monoclinic AuGeAs in C2 by r2SCAN => bulk modulus 76 GPa